Computed values

At the HSE06 hybrid DFT level, Nd4O5Se (P-3m1) (remark: 4f levels left out) shows a calculated direct gap E_g^dir of 3.68 eV.
According to HSE06 hybrid DFT, K3FeF6 (Fm-3m) has a calculated direct gap E_g^dir of 5.42 eV.